Computed values

Compound, Space group, System, Method, Result
ZrTi2Ge, I-4, -, DFT-r2SCAN, largest atom-resolved magnetic moment 0.48 Bohr magnetons; spontaneous magnetization 0.00 T; magnitude of the spin polarization at the Fermi level 0.00 %
YMgInTe3(0 1 1) slab, Cmcm, "outermost layer Mg, subsurface Te, from the bulk band edges", DFT-HSE06, surface electron affinity 3.19 eV
zinc silicon nitride (ZnSiN2), R3m, -0.5% biaxial strain parallel to (10-10), HSE06+D3(BJ), theoretical lowest direct band-gap energy E_dir 2.100 eV
MgAg5Ga6, C2/m, -, DFT-r2SCAN, average atomic basin volume of magnesium from Bader analysis 6.2 Å^3; average atomic basin volume of silver from Bader analysis 19.0 Å^3; average atomic basin volume of gallium from Bader analysis 17.6 Å^3
niobium(IV) selenide (NbSe2), P-6m2, layer: kind 2 of 3, r2SCAN+rVV10, theoretical monolayer band gap 0.09 eV; theoretical monolayer minimum same-spin direct bandgap 1.24 eV
CrC16S7F48, P1, -, DD-r2SCANH, offset of the lowest direct gap above the band gap computed with DD-r²SCANH 0.00 eV
L21 Co2TaGa(1 0 0) slab, -, "outermost layer a half layer of Co, subsurface TaGa", DFT-r2SCAN, magnetic moment within the atomic spheres of the uppermost Co atoms 1.21 Bohr magnetons
LaAl11, I41/amd, -, DFT-r2SCAN, V/N 18.1 Å^3/atom